crystal & space group & case & theory & remark & result \\
\hline
tetragonal Mg2AgGaTe4 & I-42m, No. 121 & - & HISS & - & c13 35.63 GPa; c33 55.09 GPa; c44 21.39 GPa; νH 0.332; longitudinal wave velocity of the polycrystalline aggregate 3.647 km s⁻¹; transverse wave speed cT in a polycrystalline solid 1.828 km s⁻¹ \\
tetragonal scheelite BiVO4 & - & Sn replacing Bi (Sn_Bi) & HSE06 & - & E(+1/-1) - E_VBM 2.06 eV; E_CBM - E(+1/-1) 1.22 eV \\
hexagonal Y2Cu3Al & P63/mmc, No. 194 & - & r2SCAN & - & electronic density of states at the Fermi level N(EF) 0.48 per eV per atom \\
monoclinic AmBrCl2 & Pm, No. 6 & - & r2SCAN+rVV10 & - & valence band effective density of states Nv at room temperature 3.2e+20 cm⁻³; VB1–VB2 splitting in the spin channel of the VBM 0.02 eV; splitting between the highest spin-up and highest spin-down valence states 0.63 eV \\
Mn4N3 & I4/mmm & - & r2SCAN & - & G 101 GPa; E-modulus 245 GPa \\
anti-CdI2-type Ti2O & P-3m1 & - & GFN1-xTB (tight binding) & - & lowest optical phonon frequency at Γ (imaginary shown as negative) 155.8 1/cm \\
SnTaSbO6 & C2 & - & PBEsol & - & longitudinal wave velocity of the polycrystalline aggregate 5.209 km s⁻¹; transverse wave speed cT in a polycrystalline solid 3.033 km s⁻¹; elastic-constant Debye temperature TD 427.6 K \\
monoclinic Zn3Pt6CoNi2 & C2/m, No. 12 & - & AM05 & doubtful & net spin moment 0.30 Bohr magnetons per atom \\